Computed values

Mg3MnTe4 (space group #31), for T = 300 K by r2SCAN+rVV10 => lattice contribution to the thermal conductivity parallel to a 8.4 W m⁻¹ K⁻¹, lattice thermal conductivity along the b axis 8.6 W m⁻¹ K⁻¹, c-axis lattice thermal conductivity 9.4 W m⁻¹ K⁻¹
MnIr2 (space group #8) by r2SCAN => bulk modulus B 252 GPa
(110) Mn3In2Sb3O14 surface (space group #12), terminated by half a layer of O over 2 O, from the bulk band edges by r2SCAN+U => surface electron affinity 5.15 eV
EuCdGeSe4 (space group #40) by r2SCAN0 (remark: in its own antiferromagnetic order) => net magnetic moment μ 0.00 μB per atom
Rb6NpO6 (space group #148) by r2SCAN+U => magnitude of the spin contribution to the neptunium magnetic moment in the presence of SOC 1.02 Bohr magnetons, net μ_spin (SOC) 0.95 μB per formula unit
Li6NBr3 (space group P21/c) by r2SCAN => net magnetic moment μ 0.00 μB per atom
Fm-3m Co2FeAl(110) on Fm-3m Co2MnSi(110) by r2SCAN+rVV10 => work of separation (WoS) 5.59 J/m^2, shortest interatomic distance across the interface 2.41 Å, work function difference (Co2FeAl minus Co2MnSi) 0.0753 eV
FePtNi2 (space group I-4m2), (100) surface, 7.3 Å film by HSE06 (remark: doubtful: it includes the strain energy of another functional's geometry) => E_surf 1.97 J/m^2
ScTaRu2 (space group #123) by r2SCAN => bulk modulus B 218 GPa
Mg30FeVO32 (space group P4/mmm) by r2SCAN+U => net magnetic moment μ 0.11 μB per atom
AgZnGaTe3 (space group Cm) by r2SCAN+rVV10 => mean Ag on-site force constant 57 N/m, mean Zn on-site force constant 86 N/m, mean Ga on-site force constant 123 N/m, mean Te on-site force constant 121 N/m
Mg3Pd2In4 (space group #12) by r2SCAN => reflectance at 450 nm 70 %, reflectance at 550 nm 71 %, reflectance at 633 nm 71 %, reflectance at 650 nm 72 %